First-principles data

MACE-MPA-0 (machine-learned potential) gives PuPt (Pm-3m, no. 221) a cell volume V of 43.70 Å³ and a number of formula units Z of 1.

SevenNet-0 (machine-learned potential) predicts that TaPd7 (Fm-3m) has a cell volume V (32 atoms) of 497.3 Å³.

MACE-MPA-0 (machine-learned potential) predicts that YAuTi2O6 (Pmn21) has a cell volume V of 244.9 Å³ and a number of atoms in the cell of 20.

MACE-MPA-0 (machine-learned potential) predicts that Co2NiAg (Pmm2, no. 25) has a cell volume V of 51.28 Å³ and a number of atoms in the cell of 4.

MACE-MPA-0 (machine-learned potential) gives α-quartz SiO2 a cell volume V (9 atoms) of 120.3 Å³.

optB88-vdW predicts that YPt5Al2 (I4/mmm) has a cell volume V of 259.8 Å³ and a number of formula units Z of 2.

r2SCAN+D3(BJ)-ATM predicts that Cu2GeSe3 (Cc, no. 9) has a cell volume V (Z = 4) of 510.3 Å³.

SG4 gives LaHf2Ga2 (I4/mmm, no. 139) a cell volume V (Z = 2) of 225.0 Å³.

r2SCAN gives SnSiO4 (F-43m, no. 216) a cell volume V of 534.3 Å³, a number of formula units Z of 4 and a volume per atom of 22.26 Å³.

r2SCAN predicts that Sr3In8Sn3 (Immm, no. 71) has a cell volume V (Z = 2) of 811.7 Å³.

r2SCAN gives RbLi2BiCl6 (R-3, no. 148) a cell volume V (hexagonal axes) of 899.7 Å³ and a number of formula units Z of 3.

MACE-MPA-0 (machine-learned potential) predicts that Ni2Cu7 (Immm, no. 71) has a cell volume V of 211.5 Å³ and a number of atoms in the cell of 18.

r2SCAN gives Rb2ZnH4 (Pnma, no. 62) a cell volume V (Z = 4) of 515.8 Å³.

PBEsol predicts that NpOSe (P4/nmm) has a cell volume V (6 atoms) of 99.90 Å³.

r2SCAN+rVV10 predicts that Fe2Pd4SeS3 (Cm, no. 8) has a cell volume V of 289.7 Å³ and a number of formula units Z of 2.

r2SCAN+rVV10 gives K2TeS2 (Cmc2_1, no. 36) a cell volume V (20 atoms) of 573.2 Å³.

PBEsol gives Li2LaYTe4 (P2/m, no. 10) a cell volume V of 231.1 Å³ and a number of formula units Z of 1.

r2SCAN+rVV10 predicts that elpasolite Cs2KGaF6 has a cell volume V of 706.0 Å³ and a number of formula units Z of 4.

r2SCAN+rVV10 gives K2SiF6 (Fm-3m, no. 225) a cell volume V (36 atoms) of 498.2 Å³.

r2SCAN gives Al9Si8Te8 (R-3m) a cell volume V (hexagonal axes, 75 atoms) of 2066 Å³.

r2SCAN+rVV10 gives NiScSe (I4/mmm, no. 139) a cell volume V (12 atoms) of 235.8 Å³ and a volume per atom of 19.65 Å³.

r2SCAN+U gives Co2SiO4 (Imma) a cell volume V of 553.8 Å³ and a number of atoms in the cell of 56.

PET-OMat-S (machine-learned potential) predicts that PdSe (P6_3/mmc, no. 194) has a cell volume V of 74.97 Å³ and a number of atoms in the cell of 4.

HSE06 predicts that LaGaO3 (Imma, no. 74) has a cell volume V of 235.5 Å³ and a number of formula units Z of 4.

PBE gives Co2Pt2GeSi3 (Pm, no. 6) a cell volume V (8 atoms) of 111.5 Å³ and a volume per atom of 13.93 Å³.

PBEsol predicts that Cu2Fe3Al3 (Immm, no. 71) has a cell volume V (Z = 2) of 186.7 Å³ and a volume per atom of 11.67 Å³.

r2SCAN gives Zr3Te (I-4) a cell volume V of 735.0 Å³ and a number of formula units Z of 8.

r2SCAN+rVV10 predicts that CrO3 (Cm, no. 8) has a cell volume V of 302.2 Å³ and a number of formula units Z of 6.

r2SCAN predicts that Ca3SbN (Pm-3m) has a cell volume V (Z = 1) of 113.8 Å³.

r2SCAN+rVV10 gives HfZrPtTeS5 (Cm, no. 8) a cell volume V (18 atoms) of 419.2 Å³.

PBEsol gives Co2HfV2 (I4/mmm) a cell volume V of 140.8 Å³ and a number of atoms in the cell of 10.

PBEsol gives In2PAs (Pmc2_1, no. 26) a cell volume V of 214.0 Å³ and a number of formula units Z of 2.